Task: estimate the DFT (r2SCAN) result for LaNi5Cu7 in Imm2, no. 44.
Answer: CIE L* 80, a* (CIELAB colour) 1, b* coordinate in CIELAB colour space 1 and metric chroma C*_ab 2

Task: estimate the DFT (r2SCAN) result for La6InGa in P4/mmm, no. 123.
Answer: interband ε_2 at 3 eV 8.8 and interband ε_2 at 5 eV 6.9